At the DFT (r2SCAN) level, Ti₇O₆N₂ (Fm3̄m) shows a conventional cell volume of 588.6 Å³ and a number of atoms in the cell of 60. According to DFT (r2SCAN), the Mg-Ga compound Mg₇Ga (P6̄m2) has a conventional cell volume (8 atoms) of 171.3 Å³. According to GFN1-xTB (tight binding), C (Fd-3m) has a conventional cell volume of 44.53 Å³ and a number of atoms in the cell of 8. At the rigid-ion Morse (force field) level, MgZn₃O₄ (magnesium zinc oxide) (P3m1) shows a conventional cell volume (16 atoms) of 187.8 Å³. At the DFT (r2SCAN) level, the Zr-Ni-Be compound Zr₃Ni₆Be₂ (Im3̄m) shows a conventional cell volume of 576.4 Å³ and a number of atoms in the cell of 44. At the GFN1-xTB (tight binding) level, PbSi₄Ge₅ (I4̄m2) shows a conventional cell volume of 494.5 Å³ and a number of atoms in the cell of 20. At the DFT (r2SCAN) level, the Ti-Nb-Al compound TiNbAl₂ (Amm2) shows a conventional cell volume (8 atoms) of 132.4 Å³. According to DFT-PBE, wurtzite indium phosphide (P6₃mc) has a conventional cell volume (4 atoms) of 105.5 Å³. At the DFT (LDA) level, copper(I) tetrabromoaluminate (C2) shows a conventional cell volume (12 atoms) of 312.0 Å³. According to PET-OMat-S (machine-learned potential), Al₄BAs₃Sb₂ (R3m) has a conventional cell volume (hexagonal axes) of 727.6 Å³ and a number of formula units Z of 3. At the r²SCAN+U level, CaZn₂MnF₈ (calcium zinc manganese fluoride) (I4̄) shows a conventional cell volume (Z = 2) of 289.2 Å³. According to DFT (r2SCAN), Nb₄SiC₂ (Cmcm) has a conventional cell volume of 381.9 Å³ and a number of atoms in the cell of 28. According to DFT-PBE, In2PAs (P-4m2) has a conventional cell volume of 111.8 Å³ and a number of formula units Z of 1. According to DFT (r2SCAN), the Ta-Rh-Au compound Ta₆RhAu (Pm3̄) has a conventional cell volume (8 atoms) of 138.5 Å³. At the DFT-PBEsol level, the W-Nb compound WNb₅ (Cmmm) shows a conventional cell volume of 205.6 Å³ and a number of formula units Z of 2. According to DFT (r2SCAN), the Ca-La-Zn compound CaLaZn₁₀ (Pmmm) has a conventional cell volume of 209.5 Å³ and a number of atoms in the cell of 12. According to optB88-vdW, rock-salt rubidium chloride (Fm3̄m) has a conventional cell volume of 281.9 Å³, a number of formula units Z of 4 and a volume per atom of 35.24 Å³. At the DFT (r2SCAN) level, the Ir-Sn compound Ir₃Sn₇ (Im3̄m) shows a conventional cell volume of 840.3 Å³, a number of formula units Z of 4 and a volume per atom of 21.01 Å³. According to PET-OMat-S (machine-learned potential), hexagonal-diamond germanium (P6₃/mmc) has a conventional cell volume (4 atoms) of 95.85 Å³. At the optB88-vdW level, VMoO5 (I4mm) shows a conventional cell volume of 232.9 Å³, a number of atoms in the cell of 14 and a volume per atom of 16.63 Å³. According to DFT-PBEsol, the Li-Nb-Co-Al compound LiNbCoAl (F4̄3m) has a conventional cell volume (Z = 4) of 204.5 Å³. At the SevenNet-l3i5 (machine-learned potential) level, BaAgAuF₆ (barium silver gold fluoride) (C2) shows a conventional cell volume of 336.9 Å³ and a number of formula units Z of 2. According to DFT (r2SCAN), Na₇CuTa₄Sb₄O₂₄ (P4̄) has a conventional cell volume of 458.0 Å³ and a number of atoms in the cell of 40. According to DFT (r2SCAN), Hf₃CN₂ (Immm) has a conventional cell volume of 142.8 Å³ and a number of formula units Z of 2. According to HSE03, the Ni-Pt-Al compound Ni₂PtAl₃ (P3m1) has a conventional cell volume of 80.94 Å³ and a number of formula units Z of 1. According to SevenNet-l3i5 (machine-learned potential), Hg₂PF (R3m) has a conventional cell volume (hexagonal axes, Z = 3) of 297.9 Å³ and a volume per atom of 24.82 Å³. According to hybrid DFT (HSE06), Cd6ZnHgS6Te2 (P1) has a conventional cell volume of 433.6 Å³ and a number of formula units Z of 1. At the DFT (r2SCAN) level, Pb₅MgTi₂Nb₂O₁₅ (Cm) shows a conventional cell volume of 658.0 Å³ and a number of atoms in the cell of 50. At the DFT (LDA) level, bismuth-I shows a conventional cell volume (hexagonal axes) of 201.8 Å³ and a number of atoms in the cell of 6. At the DFT-PBEsol level, Sc₂Au₂O₃Se₃ (C2) shows a conventional cell volume (Z = 2) of 351.9 Å³. According to LAK, Ni4Ti3Al (Im-3m) has a conventional cell volume of 217.0 Å³, a number of atoms in the cell of 16 and a volume per atom of 13.56 Å³. At the DFT (r2SCAN) level, PbSi₅C₂ (Amm2) shows a conventional cell volume of 264.7 Å³ and a number of atoms in the cell of 16.